compound, symmetry, functional, result
indium boride (In6B), "Cm, no. 8", r²SCAN, unit cell volume (154 atoms) 3976 Å³
intermetallic Ca3Zn, "Pnma, no. 62", r²SCAN, volume of the conventional unit cell (Z = 4) 550.6 Å³; volume per atom 34.41 Å³
ScGaSb2, P3m1, PBEsol, unit cell volume (Z = 2) 252.7 Å³
hafnium aluminum carbide (Hf3Al3C5), "P63/mmc, no. 194", r²SCAN, cell volume V (Z = 2) 260.1 Å³
In5P2As3, C2, SevenNet-0 (machine-learned potential), cell volume V 561.8 Å³; number of atoms in the cell 20
Ag3Cu3P2S8, "P1, no. 1", r2SCANh, conventional cell volume (Z = 1) 307.8 Å³; volume per atom 19.24 Å³
copper arsenide (CuAs), "P63/mmc, no. 194", r²SCAN, unit cell volume (Z = 2) 63.12 Å³; volume per atom 15.78 Å³
uzonite (tetraarsenic pentasulfide), -, r2SCAN+D4, cell volume V 460.3 Å³; number of formula units Z 2